Calculated properties

| Compound | Symmetry | Theory | Nearest neighbours (Np–F) [Å] | Nearest neighbours (Rb–F) [Å] |
|---|---|---|---|---|
| trigonal NpRb₂F₆ | P3̄1m | r2SCAN+U | 2.18 | 2.80 |